Computed values

[PET-MAD-S 1.6 (machine-learned potential)] intermetallic ZnAuCu (Imma): unit-cell volume = 186.3 Å³, number of formula units Z = 4, volume per atom = 15.52 Å³
[r2SCAN] potassium protactinium uranium nitride (K3Pa2UN6) (C2/m): unit-cell volume (24 atoms) = 424.8 Å³, volume per atom = 17.70 Å³
[PBE] D022 titanium trialuminide (I4/mmm): unit-cell volume = 127.5 Å³, number of formula units Z = 2, volume per atom = 15.94 Å³
[PBEsol] intermetallic Cs4BaNa7 (P-3m1): unit-cell volume (Z = 1) = 648.0 Å³, volume per atom = 54.00 Å³
[r2SCAN+rVV10] hafnium vanadium nitride (Hf3VN) (Pm-3m): unit-cell volume = 83.72 Å³, number of atoms in the cell = 5
[PBE] Au2O3 (Fdd2): unit-cell volume (40 atoms) = 556.8 Å³
[r2SCAN] calcium nickel copper silicide (CaNiCuSi) (P-6m2): unit-cell volume = 137.8 Å³, number of atoms in the cell = 8, volume per atom = 17.22 Å³
[r2SCAN+D3(BJ)] In3GaSe3S (R3m): unit-cell volume (hexagonal axes, 24 atoms) = 659.1 Å³, volume per atom = 27.46 Å³
[PET-OMat-S (machine-learned potential)] ScGa2Al3N6 (P3m1): unit-cell volume (12 atoms) = 139.8 Å³
[HSE06] intermetallic Ca2AuCu (P4/mmm): unit-cell volume = 95.82 Å³, number of atoms in the cell = 4
[r2SCAN+rVV10] germanium monosulfide (R-3): unit-cell volume (hexagonal axes) = 861.8 Å³, number of atoms in the cell = 36
[r2SCAN+rVV10] Lu2Mg2Ir (I4/mmm): unit-cell volume = 222.2 Å³, number of atoms in the cell = 10
[PBEsol] manganese aluminum boride (MnAlB) (P2/m): unit-cell volume = 64.81 Å³, number of atoms in the cell = 6, volume per atom = 10.80 Å³
[r2SCAN+rVV10] intermetallic Sr2Co3 (P-3m1): unit-cell volume (5 atoms) = 127.2 Å³
[PBEsol] BaTaO3 (Pm-3m): unit-cell volume = 67.94 Å³, number of formula units Z = 1, volume per atom = 13.59 Å³
[PBEsol] AlBP2 (P-4m2): unit-cell volume (4 atoms) = 62.82 Å³
[PBE] Al4NAs3 (I-42m): unit-cell volume (16 atoms) = 309.6 Å³
[optPBE-vdW] Au2ZnGa3 (Pn-3m): unit-cell volume = 241.9 Å³, number of atoms in the cell = 12
[r2SCAN] lithium selenide (LiSe) (Cmce) (remark: doubtful: it relaxed to a cell whose proportions differ from the given one's by over 8%): unit-cell volume (16 atoms) = 315.9 Å³
[r2SCAN] Sr2RuSe4 (I4/mmm): unit-cell volume = 369.1 Å³, number of formula units Z = 2, volume per atom = 26.37 Å³
[PET-OMAD-S (machine-learned potential)] hafnium ruthenium silicide (HfRuSi) (Pnma): unit-cell volume (Z = 4) = 185.6 Å³, volume per atom = 15.47 Å³
[PBEsol] intermetallic TaNi3 (Pm-3n): unit-cell volume (8 atoms) = 97.15 Å³
[MACE-MPA-0 (machine-learned potential)] magnesium zinc oxide (MgZnO2) (P3m1): unit-cell volume = 147.3 Å³, number of formula units Z = 3, volume per atom = 12.27 Å³
[r2SCAN] SnWO5 (I4mm): unit-cell volume (14 atoms) = 260.8 Å³